Computed values

[GGA-PBEsol] W₂Au₁₀Zn₃Pd (#38): unit cell volume = 514.8 Å³, number of formula units Z = 2
[PET-OMat-S (machine-learned potential)] Zr₄CoGa₃ (#25): unit cell volume = 149.4 Å³, number of atoms in the cell = 8